DFT results

imiterite (Ag2HgS2) [P21/c]
functional: r2SCAN+D4
magnetic moment: 0.00 μB per formula unit

aluminium sulfide (Al2S3) [R-3c]
functional: PBEsol
net magnetic moment: 0.00 μB per formula unit

Ba7NaN2 [P-6m2]
functional: r2SCAN+rVV10
net moment per formula unit: 0.00 μB

NbTaMn2O8 [P2]
functional: PBEsol
remark: another spin order may be lower
total moment μ_tot: 8.00 μB per formula unit

Ta2S5 [P21/m]
functional: r2SCAN+rVV10
total magnetic moment per formula unit: 0.00 μB

CsPdVF6 [Imma]
functional: r2SCAN+U
total magnetic moment: 0.00 μB/formula unit

lithium bismuthate (LiBiO3) [R-3]
functional: r2SCAN
magnetic moment per formula unit: 0.00 μB

CoRu [Cmmm]
functional: PBEsol
remark: another spin order may be lower
net magnetic moment: 2.13 μB per formula unit